Calculated properties

BaZn2O3 [Immm, no. 71], vacancy on the oxygen sublattice, site 4j at 0.5 0 0.21, in the growth that favours it most by r²SCAN with HSE06 band edges (remark: further charges may be stable) -> formation energy in the +2 charge state with the Fermi level at the valence band maximum -3.38 eV, formation energy in the +1 charge state with the Fermi level at the valence band maximum -0.82 eV, formation energy in the 0 charge state with the Fermi level at the valence band maximum 1.45 eV
CuAu-I In0.5Al0.5As, indium on the aluminum site, in the growth that favours it most by r²SCAN+rVV10 with HSE06 band edges -> formation energy in the +1 charge state with the Fermi level at the valence band maximum 0.45 eV, formation energy in the 0 charge state with the Fermi level at the valence band maximum -0.01 eV
Sr2TiO3F2 [P4/nmm], Pr on Sr's site, site 2c at 0.25 0.25 0.4, in the growth that favours it most by r²SCAN with HSE06 band edges (remark: further charges may be stable) -> formation energy in the +1 charge state with the Fermi level at the valence band maximum -2.95 eV
Ba3Zr2O7 [I4/mmm, no. 139], hydrogen interstitial, in the growth that favours it most by r²SCAN with HSE06 band edges -> formation energy in the +1 charge state with the Fermi level at the valence band maximum -1.73 eV, formation energy in the -1 charge state with the Fermi level at the valence band maximum 4.85 eV
orthorhombic tin(II) sulfide [Pnma, no. 62], chlorine-on-sulfur substitution, in the growth that favours it most by r²SCAN+rVV10 with HSE06 band edges (remark: further charges may be stable) -> formation energy in the +1 charge state with the Fermi level at the valence band maximum -0.20 eV, formation energy in the 0 charge state with the Fermi level at the valence band maximum 0.98 eV
marcasite-type iron diphosphide [Pnnm, no. 58], sulfur-on-phosphorus substitution, in the growth that favours it most by r²SCAN with HSE06 band edges (remark: further charges may be stable) -> formation energy in the +1 charge state with the Fermi level at the valence band maximum -0.70 eV
scheelite lanthanum orthoniobate, vacancy on the lanthanum sublattice, in the growth that favours it most by r²SCAN with HSE06 band edges (remark: further charges may be stable) -> formation energy in the +3 charge state with the Fermi level at the valence band maximum 3.93 eV, formation energy in the +2 charge state with the Fermi level at the valence band maximum 4.17 eV, formation energy in the +1 charge state with the Fermi level at the valence band maximum 4.87 eV, formation energy in the -1 charge state with the Fermi level at the valence band maximum 7.71 eV, formation energy in the -2 charge state with the Fermi level at the valence band maximum 9.06 eV, formation energy in the -3 charge state with the Fermi level at the valence band maximum 10.56 eV
AgMg2AlSe4 [I-42m, no. 121], magnesium on the silver site, in the growth that favours it most by r²SCAN+rVV10 with HSE06 band edges -> formation energy in the +1 charge state with the Fermi level at the valence band maximum -1.09 eV, formation energy in the 0 charge state with the Fermi level at the valence band maximum 1.77 eV, formation energy in the -1 charge state with the Fermi level at the valence band maximum 5.25 eV
HgZn2S3 [Fdd2, no. 43], vanadium-on-zinc substitution, site 8a at 0 0 1.0, in the growth that favours it most by r²SCAN with HSE06 band edges -> formation energy in the +3 charge state with the Fermi level at the valence band maximum -1.01 eV, formation energy in the +2 charge state with the Fermi level at the valence band maximum -0.82 eV, formation energy in the +1 charge state with the Fermi level at the valence band maximum -0.49 eV, formation energy in the 0 charge state with the Fermi level at the valence band maximum 1.36 eV
orthorhombic-I ZrO2 [Pbca], C on O's site, site 8c at 0.0 0.02 0.74, in the growth that favours it most by r²SCAN with HSE06 band edges -> formation energy in the +4 charge state with the Fermi level at the valence band maximum -7.31 eV, formation energy in the +3 charge state with the Fermi level at the valence band maximum -4.65 eV, formation energy in the +1 charge state with the Fermi level at the valence band maximum 1.49 eV, formation energy in the -1 charge state with the Fermi level at the valence band maximum 7.44 eV, formation energy in the -2 charge state with the Fermi level at the valence band maximum 10.51 eV
Dy2OS2 [P21/c], V on Dy's site, site 4e at 0.08 0.14 0.32, in the growth that favours it most by r²SCAN with HSE06 band edges -> formation energy in the +2 charge state with the Fermi level at the valence band maximum 0.03 eV, formation energy in the +1 charge state with the Fermi level at the valence band maximum 0.37 eV, formation energy in the 0 charge state with the Fermi level at the valence band maximum 1.36 eV, formation energy in the -1 charge state with the Fermi level at the valence band maximum 3.47 eV
C7H7NO6Sr [P-1, no. 2], vacancy on the nitrogen sublattice, in equilibrium with the phases into which the crystal would decompose by r²SCAN+rVV10 with HSE06 band edges -> formation energy in the 0 charge state with the Fermi level at the valence band maximum 1.36 eV, formation energy in the -1 charge state with the Fermi level at the valence band maximum 4.26 eV